DFT results

Within DFT-PBEsol, Ti$_5$WCo$_4$ (P4/mmm) is found to have a conventional cell volume (Z = 1) of 132.4 Å³.
Within DFT-r2SCAN, Pt$_5$Au (P-62m) is found to have a cell volume of 94.43 Å³ and a number of atoms in the cell of 6.
B$_2$Ga$_2$Al$_3$As$_7$ (R3m) was studied in PET-OMat-S (machine-learned potential), where its unit cell volume (hexagonal axes, Z = 3) equals 876.9 Å³.
ScTiO$_3$ (R-3) was studied in r²SCAN+U, where its volume of the conventional unit cell (hexagonal axes, 30 atoms) equals 336.3 Å³ and its volume per atom equals 11.21 Å³.
Ga$_2$AlBP$_4$ (Pmm2) was studied in rVV10, where its unit cell volume (Z = 1) equals 180.9 Å³.
Within DFT-r2SCAN, BaAs$_2$O$_6$ (C2/c) is found to have a unit-cell volume (36 atoms) of 513.4 Å³ and a volume per atom of 14.26 Å³.
Within DFT-r2SCAN, Ca$_3$AlO (Pm-3m) is found to have a cell volume V of 112.1 Å³ and a number of formula units Z of 1.
Within DFT-r2SCAN, ScTiO$_2$(AsO$_4$) (Pna2$_1$) is found to have a cell volume of 437.4 Å³, a number of atoms in the cell of 36 and a volume per atom of 12.15 Å³.